{"formula": "Cu2Sb-type MnAlGe", "sg": "P4/nmm", "case": "(101) surface, ending in Al over Mn", "xc": "DFT-r2SCAN", "surface energy [J/m²]": 1.5}